First-principles data

Calculations on FeAg (space group #123) with MACE-MPA-0 (machine-learned potential) (remark: doubtful: the cell and its end members may not have kept one structure) yield a ΔE$_{mix}$ vs. Fm$\bar{3}$m Ag and Fm$\bar{3}$m Fe of 364.5 meV/atom.